Simulation summary

## VAs (vanadium arsenide) (space group I41md)
DFT-HSE06 results
maximum absolute local magnetic moment on V (atomic-sphere integration): 1.40 μB